Q: What does r2SCAN give for α-Ga2O3 (R-3c)?
A: The ρ is 6.42 g cm⁻³ and the cohesive energy (E_coh) is 4.87 eV per atom.
Measurements on Ga2O3 (R-3c) find a density of 6.4762 g/cm³ (α (corundum), 297 K, X-ray density). Measurements on Ga2O3 (C2/m) find a cohesive energy of 4.94 eV per atom (heats of formation).